Calculated properties

According to hybrid DFT (HSE06), CaHg3F8 (Pm-3m) (remark: doubtful: it includes the strain energy of another functional's geometry) has a mixing energy relative to CaF2 and HgF2 in the Fm-3m structure of -0.591 meV per atom.